Ir2GeSi (P21) was studied in r2SCAN, where its volume of the conventional unit cell equals 111.1 Å³ and its number of atoms in the cell equals 8.
Pb4Cd3TeS2Se4 (Cm, #8) was studied in PBEsol, where its cell volume equals 737.3 Å³ and its number of atoms in the cell equals 28.
Within TPSS, CrB-type NiB is found to have a unit cell volume (Z = 4) of 63.21 Å³.
Within r2SCAN+U+rVV10, Co2WCl7 (P2/c) is found to have a unit cell volume of 517.4 Å³ and a number of atoms in the cell of 20.
Within PBEsol, MgGa2 (R32, #155) is found to have a unit-cell volume (hexagonal axes, Z = 6) of 331.4 Å³ and a volume per atom of 18.41 Å³.
Within PBEsol, red bronze KMo3O9 is found to have a volume of the unit cell (Z = 4) of 720.7 Å³ and a volume per atom of 13.86 Å³.
Mn5Fe2 (C2/m, #12) was studied in r2SCAN, where its volume of the conventional unit cell (Z = 2) equals 186.9 Å³.
Within LDA, NaCl is found to have a unit cell volume (Z = 4) of 165.1 Å³.
A15 Nb3Pt (Pm-3n, #223) was studied in r2SCAN, where its volume of the conventional unit cell equals 138.0 Å³, its number of atoms in the cell equals 8 and its volume per atom equals 17.25 Å³.
HgZnS2 (R3m, #160) was studied in AM05, where its volume of the conventional unit cell (hexagonal axes) equals 265.8 Å³ and its number of atoms in the cell equals 12.
CsKLi4LaAcAs4 (Cm) was studied in r2SCAN, where its cell volume V equals 649.0 Å³ and its number of atoms in the cell equals 24.
ZrTaV2Ge2 (P4mm, #99) was studied in PBEsol, where its unit cell volume equals 93.66 Å³ and its number of formula units Z equals 1.
CrF3 (R-3c) was studied in CHGNet 0.3.0 (machine-learned potential), where its conventional cell volume (hexagonal axes) equals 302.0 Å³ and its number of formula units Z equals 6.
Within OFR2, GaAlNSb (P3m1) is found to have a cell volume V of 75.08 Å³ and a number of formula units Z of 1.
Within r2SCAN, Ga3NPAs (Cm, #8) is found to have a unit cell volume of 210.8 Å³ and a number of formula units Z of 2.
Within r2SCAN, ZnCd2Se3 (Cc, #9) is found to have a unit cell volume (24 atoms) of 639.0 Å³ and a volume per atom of 26.63 Å³.
Sn3As2S6 (P-3) was studied in TM, where its unit cell volume equals 270.1 Å³, its number of formula units Z equals 1 and its volume per atom equals 24.55 Å³.
GeF2 (P212121) was studied in rev-vdW-DF2 (remark: doubtful: two programs disagree under rev-vdW-DF2), where its unit cell volume equals 189.0 Å³ and its number of atoms in the cell equals 12.
Cs2Hg3Te4 (P4_2/mcm, #132) was studied in r2SCAN+rVV10, where its unit-cell volume equals 673.2 Å³ and its number of formula units Z equals 2.
Within PET-MAD-S 1.6+D3(BJ) (machine-learned potential), InGa4P5 (R3m, #160) is found to have a unit-cell volume (hexagonal axes) of 629.6 Å³ and a number of formula units Z of 3.
Within rigid-ion Morse (force field), ZrTiO4 (Pmc21) is found to have a unit cell volume (12 atoms) of 227.7 Å³.
LuYTe3 (R-3, #148) was studied in r2SCAN+rVV10, where its unit-cell volume (hexagonal axes) equals 1023 Å³ and its number of formula units Z equals 6.
Within BLYP, Hf2PtNiGe2 (P-4m2, #115) is found to have a unit cell volume of 114.4 Å³ and a number of atoms in the cell of 6.
SbCl4F (I-4, #82) was studied in r2SCAN+rVV10, where its cell volume V equals 1270 Å³ and its number of atoms in the cell equals 48.
CsNiCrF6 (Imma) was studied in r2SCAN+U, where its conventional cell volume equals 546.5 Å³ and its number of atoms in the cell equals 36.
Be2Cd3SSe4 (I-4m2, #119) was studied in PET-OMat-S+D3(BJ) (machine-learned potential), where its unit cell volume (20 atoms) equals 452.2 Å³ and its volume per atom equals 22.61 Å³.
Within r2SCAN, VPd6Cd (P4/mmm, #123) is found to have a volume of the conventional unit cell (Z = 1) of 121.1 Å³.
Al3GaAs4 (P-43m, #215) was studied in GFN1-xTB (tight binding), where its cell volume V (8 atoms) equals 177.8 Å³.
HfMoO5 (Pmn2_1, #31) was studied in SevenNet-l3i5+D3(BJ) (machine-learned potential), where its unit cell volume equals 203.4 Å³, its number of formula units Z equals 2 and its volume per atom equals 14.53 Å³.
Ga2NP (P-3m1) was studied in LDA, where its cell volume (8 atoms) equals 133.6 Å³ and its volume per atom equals 16.69 Å³.
Within PBEsol, Fe2Pt5Ni3 (P4/mmm, #123) is found to have a unit cell volume of 130.8 Å³ and a number of formula units Z of 1.
MoIr3 (Pm-3m, #221) was studied in PBEsol, where its volume of the conventional unit cell equals 57.05 Å³, its number of atoms in the cell equals 4 and its volume per atom equals 14.26 Å³.